Simulation summary

RuRh2In4 (I4/mmm) by r2SCAN -> free-carrier plasma energy without interband screening 4.12 eV, smallest principal value of unscreened ħω_p 3.54 eV, lowest plasmon energy 12.15 eV, −ε$_1$/ε$_2$ at 633 nm 0.17, solar-weighted absorptance of an optically thick sample 42 %, daylight transmittance of a 10 nm film 29 %
Ba3Au2Al3 (Cmcm) by r2SCAN -> free-carrier plasma energy without interband screening 2.78 eV, smallest principal value of unscreened ħω_p 2.30 eV, lowest plasmon energy 9.22 eV, −ε$_1$/ε$_2$ at 633 nm 0.05, solar-weighted absorptance of an optically thick sample 46 %, daylight transmittance of a 10 nm film 38 %
In$_5$Zr$_4$Sc (P4/mmm) by r2SCAN -> free-carrier plasma energy without interband screening 4.45 eV, smallest principal value of unscreened ħω_p 3.01 eV, lowest plasmon energy 14.16 eV, solar-weighted absorptance of an optically thick sample 48 %, daylight transmittance of a 10 nm film 28 %, hyperbolic window width 0.00 eV
ZnIr$_4$Ti$_5$ (P4/mmm) by r2SCAN -> free-carrier plasma energy without interband screening 4.84 eV, smallest principal value of unscreened ħω_p 2.71 eV, lowest plasmon energy 13.18 eV, solar-weighted absorptance of an optically thick sample 42 %, daylight transmittance of a 10 nm film 25 %, hyperbolic window width 0.00 eV
Au$_3$CuCa$_2$ (Fmmm) by r2SCAN -> free-carrier plasma energy without interband screening 4.87 eV, smallest principal value of unscreened ħω_p 4.38 eV, lowest plasmon energy 8.33 eV, −ε$_1$/ε$_2$ at 633 nm 0.76, solar-weighted absorptance of an optically thick sample 38 %
Ni$_6$Nb$_5$Ta$_2$ (R$\bar{3}$m) by r2SCAN -> free-carrier plasma energy without interband screening 2.78 eV, smallest principal value of unscreened ħω_p 2.69 eV, lowest plasmon energy 19.33 eV, −ε$_1$/ε$_2$ at 633 nm 0.12, solar-weighted absorptance of an optically thick sample 35 %, daylight transmittance of a 10 nm film 16 %
SnIn$_{12}$Mg$_3$ (P4/mmm) by r2SCAN -> free-carrier plasma energy without interband screening 7.16 eV, smallest principal value of unscreened ħω_p 6.70 eV, lowest plasmon energy 11.38 eV, −ε$_1$/ε$_2$ at 633 nm 2.9, solar-weighted absorptance of an optically thick sample 10 %, daylight transmittance of a 10 nm film 14 %
Cu$_4$MgCa$_2$Si$_3$ (P$\bar{4}$m2) by r2SCAN -> free-carrier plasma energy without interband screening 5.27 eV, smallest principal value of unscreened ħω_p 5.17 eV, lowest plasmon energy 14.49 eV, −ε$_1$/ε$_2$ at 633 nm 0.67, solar-weighted absorptance of an optically thick sample 38 %, daylight transmittance of a 10 nm film 49 %
GaNi$_2$Y$_4$Ge$_4$ (C2/m) by r2SCAN -> free-carrier plasma energy without interband screening 2.62 eV, smallest principal value of unscreened ħω_p 2.07 eV, lowest plasmon energy 15.52 eV, solar-weighted absorptance of an optically thick sample 47 %, daylight transmittance of a 10 nm film 24 %, hyperbolic window width 0.00 eV
ordered Mg$_{0.7}$Zn$_{0.3}$ (C2/m) by r2SCAN -> free-carrier plasma energy without interband screening 6.94 eV, smallest principal value of unscreened ħω_p 6.57 eV, lowest plasmon energy 11.40 eV, −ε$_1$/ε$_2$ at 633 nm 1.8, solar-weighted absorptance of an optically thick sample 14 %, daylight transmittance of a 10 nm film 18 %
Ga$_3$Ag$_2$Mg$_4$ (C2/m) by r2SCAN -> free-carrier plasma energy without interband screening 6.32 eV, smallest principal value of unscreened ħω_p 5.71 eV, lowest plasmon energy 12.49 eV, −ε$_1$/ε$_2$ at 633 nm 0.77, solar-weighted absorptance of an optically thick sample 20 %, daylight transmittance of a 10 nm film 13 %
RhCaAsF (P4/nmm) by r2SCAN -> free-carrier plasma energy without interband screening 3.26 eV, smallest principal value of unscreened ħω_p 0.25 eV, lowest plasmon energy 12.23 eV, solar-weighted absorptance of an optically thick sample 63 %, daylight transmittance of a 10 nm film 44 %, hyperbolic window width 0.52 eV
Zn$_2$Cu$_3$Sc (P6$_3$/mmc) by r2SCAN -> free-carrier plasma energy without interband screening 5.60 eV, lowest plasmon energy 12.92 eV, −ε$_1$/ε$_2$ at 633 nm 0.82, solar-weighted absorptance of an optically thick sample 31 %, daylight transmittance of a 10 nm film 38 %, hyperbolic window width 0.00 eV
GaIn$_2$Ba$_2$ (C2/m) by r2SCAN -> free-carrier plasma energy without interband screening 2.17 eV, smallest principal value of unscreened ħω_p 1.19 eV, lowest plasmon energy 9.59 eV, solar-weighted absorptance of an optically thick sample 52 %, daylight transmittance of a 10 nm film 35 %, hyperbolic window width 0.00 eV
Sc2MgTiO (P4/mmm) by r2SCAN -> free-carrier plasma energy without interband screening 1.94 eV, smallest principal value of unscreened ħω_p 1.87 eV, lowest plasmon energy 7.16 eV, solar-weighted absorptance of an optically thick sample 48 %, daylight transmittance of a 10 nm film 32 %, hyperbolic window width 0.00 eV
Zn$_{12}$Tm (I4/mmm) by r2SCAN -> free-carrier plasma energy without interband screening 5.96 eV, smallest principal value of unscreened ħω_p 5.20 eV, lowest plasmon energy 12.40 eV, solar-weighted absorptance of an optically thick sample 31 %, daylight transmittance of a 10 nm film 10 %, hyperbolic window width 0.00 eV